compound & symmetry & method & calculated E_g^dir − E_g (DD-RSH-CAM) [eV] \\
\hline
WMoSe3S & P3m1 & DD-RSH-CAM with spin-orbit coupling & 0.00 \\
ScF3 & Pm-3m & DD-RSH-CAM & 0.48 \\